First-principles data

crystal; symmetry; method; result
Li4OBr2; No. 139; PET-OMat-S (machine-learned potential); cell volume (Z = 2) 215.0 Å³
Ta2Ni3Ir; R-3m; r2SCAN-L; "cell volume (hexagonal axes) 245.1 Å³; number of formula units Z 3"
BaY4Ca; P4/mmm; DFT (PBEsol); "cell volume 211.2 Å³; number of atoms in the cell 6; volume per atom 35.20 Å³"
Pd12ZnAl3; P4/mmm; DFT (r2SCAN); "cell volume 232.3 Å³; number of atoms in the cell 16"